Simulation summary

r²SCAN gives Zr3NiIr2InGa2 (Amm2) an elastic stiffness constant C44 of 78.1 GPa, an elastic stiffness constant C55 of 93.0 GPa and an elastic stiffness constant C66 of 100 GPa. r2SCAN+U predicts that Co(SO4)F (P-1) has an elastic stiffness constant C45 of -24.1 GPa, an elastic stiffness constant C46 of -1.1 GPa and an elastic stiffness constant C56 of 4.4 GPa. r2SCAN+rVV10 predicts that orthorhombic BSF (Amm2) has an elastic stiffness constant C44 of 2.6 GPa, an elastic stiffness constant C55 of 8.2 GPa and an elastic stiffness constant C66 of 2.8 GPa. r²SCAN predicts that hexagonal holmium copper silicide (HoCuSi) (P6_3/mmc) has an elastic stiffness constant C11 of 227 GPa, an elastic stiffness constant C12 of 59.5 GPa, an elastic stiffness constant C13 of 72.5 GPa, an elastic stiffness constant C33 of 116 GPa and an elastic stiffness constant C44 of 65.9 GPa. r²SCAN predicts that triclinic Ca3C3S (P1) has an elastic stiffness constant C24 of 6.4 GPa, an elastic stiffness constant C25 of -7.6 GPa, an elastic stiffness constant C26 of 8.9 GPa, an elastic stiffness constant C34 of -14.2 GPa, an elastic stiffness constant C35 of 6.8 GPa and an elastic stiffness constant C36 of -8.3 GPa. r2SCAN+rVV10 predicts that orthorhombic C10H8Cl2MnN2 (Pban) has an elastic stiffness constant C44 of 1.9 GPa, an elastic stiffness constant C55 of 2.6 GPa and an elastic stiffness constant C66 of 1.7 GPa. r²SCAN gives V2FeGe (Ama2) an elastic stiffness constant C11 of 327 GPa, an elastic stiffness constant C12 of 82.9 GPa, an elastic stiffness constant C13 of 91.6 GPa, an elastic stiffness constant C22 of 289 GPa, an elastic stiffness constant C23 of 142 GPa and an elastic stiffness constant C33 of 298 GPa. r2SCAN+U+rVV10 gives O3-NiO2 an elastic stiffness constant C11 of 393 GPa, an elastic stiffness constant C12 of 94.2 GPa, an elastic stiffness constant C13 of 23.1 GPa, an elastic stiffness constant C33 of 51.6 GPa, an elastic stiffness constant C44 of 12.2 GPa and an elastic stiffness constant C14 of -2.7 GPa. r²SCAN gives rhombohedral Sr3GeN3 (R-3) an elastic stiffness constant C11 of 134 GPa, an elastic stiffness constant C12 of 44.0 GPa, an elastic stiffness constant C13 of 42.8 GPa, an elastic stiffness constant C33 of 106 GPa, an elastic stiffness constant C44 of 44.1 GPa and an elastic stiffness constant C14 of -5.9 GPa. r²SCAN gives orthorhombic samarium rhodium germanide (Sm2Rh3Ge5) (Ibam) an elastic stiffness constant C44 of 75.0 GPa, an elastic stiffness constant C55 of 33.1 GPa and an elastic stiffness constant C66 of 68.7 GPa. r²SCAN gives monoclinic YAg2SbS4 (P2/m) an elastic stiffness constant C44 of 28.7 GPa, an elastic stiffness constant C55 of 16.5 GPa, an elastic stiffness constant C66 of 13.0 GPa, an elastic stiffness constant C15 of 3.6 GPa, an elastic stiffness constant C25 of -0.9 GPa and an elastic stiffness constant C35 of -11.9 GPa. r²SCAN gives hexagonal NdAuIn intermetallic (P-62m) an elastic stiffness constant C11 of 130 GPa, an elastic stiffness constant C12 of 43.5 GPa, an elastic stiffness constant C13 of 82.5 GPa, an elastic stiffness constant C33 of 96.7 GPa and an elastic stiffness constant C44 of 50.4 GPa. r2SCAN+rVV10 predicts that monoclinic yttrium chloride (Y2Cl3) (C2/m) has an elastic stiffness constant C11 of 57.8 GPa, an elastic stiffness constant C12 of 17.6 GPa, an elastic stiffness constant C13 of 20.1 GPa, an elastic stiffness constant C22 of 78.5 GPa, an elastic stiffness constant C23 of 26.6 GPa and an elastic stiffness constant C33 of 79.9 GPa. r²SCAN gives AuCrSe2 (R-3m) an elastic stiffness constant C11 of 89.3 GPa, an elastic stiffness constant C12 of 31.7 GPa, an elastic stiffness constant C13 of 54.1 GPa, an elastic stiffness constant C33 of 266 GPa, an elastic stiffness constant C44 of 10.3 GPa and an elastic stiffness constant C14 of 1.9 GPa. r²SCAN predicts that tetragonal Mg12InSn3 intermetallic (P4/mmm) has an elastic stiffness constant C11 of 87.7 GPa, an elastic stiffness constant C12 of 28.1 GPa, an elastic stiffness constant C13 of 26.4 GPa, an elastic stiffness constant C33 of 89.4 GPa, an elastic stiffness constant C44 of 23.9 GPa and an elastic stiffness constant C66 of 25.1 GPa. r2SCAN+rVV10 predicts that orthorhombic copper vanadium oxide (CuVO4) (Imma) has an elastic stiffness constant C11 of 384 GPa, an elastic stiffness constant C12 of 142 GPa, an elastic stiffness constant C13 of 36.1 GPa, an elastic stiffness constant C22 of 374 GPa, an elastic stiffness constant C23 of 22.5 GPa and an elastic stiffness constant C33 of 86.2 GPa. r2SCAN+U predicts that monoclinic cobalt vanadium oxide (CoVO4) (C2/m) has an elastic stiffness constant C11 of 365 GPa, an elastic stiffness constant C12 of 103 GPa, an elastic stiffness constant C13 of 105 GPa, an elastic stiffness constant C22 of 443 GPa, an elastic stiffness constant C23 of 86.1 GPa and an elastic stiffness constant C33 of 293 GPa. r2SCAN+rVV10 predicts that monoclinic rubidium mercury palladium chloride (Rb2Hg2PdCl8) (C2/m) has an elastic stiffness constant C46 of 0.4 GPa. r²SCAN predicts that monoclinic LaAsO3 (P2_1/c) has an elastic stiffness constant C46 of -13.6 GPa. r2SCAN+rVV10 gives Sr4Pt (Cmce) an elastic stiffness constant C11 of 38.5 GPa, an elastic stiffness constant C12 of 8.7 GPa, an elastic stiffness constant C13 of 11.3 GPa, an elastic stiffness constant C22 of 31.6 GPa, an elastic stiffness constant C23 of 6.8 GPa and an elastic stiffness constant C33 of 34.0 GPa. r2SCAN+rVV10 and r2SCAN gives orthorhombic Cu3TaTe2Se2 (Cmm2) an elastic stiffness constant C44 of 23.6 GPa, an elastic stiffness constant C55 of 22.0 GPa and an elastic stiffness constant C66 of 27.6 GPa. r2SCAN+rVV10 gives La4Se7S (P1) an elastic stiffness constant C45 of -0.5 GPa, an elastic stiffness constant C46 of -0.1 GPa and an elastic stiffness constant C56 of -1.5 GPa. r²SCAN gives monoclinic ordered BeSnAs1.5P0.5 (C2) an elastic stiffness constant C46 of -1.4 GPa. r2SCAN+rVV10 predicts that monoclinic Na2Y(CO3)2(OH) (C2/c) has an elastic stiffness constant C46 of 3.1 GPa.